crystal & symmetry & case & theory & remark & surface energy [J/m2] \\
\hline
LiAg & R-3m, rhombohedral & (10-10) face, 6.8 Å slab & PBE+D3(BJ) & doubtful: it includes the strain energy of another functional's geometry & 1.01 \\